Calculated properties

formula & symmetry & system & method & VBM depth below vacuum [eV] \\
\hline
(H3O)2ZrF6(010) slab & C2/c & 2 H termination above 2 F, from the bulk band edges & HSE06 & 10.37 \\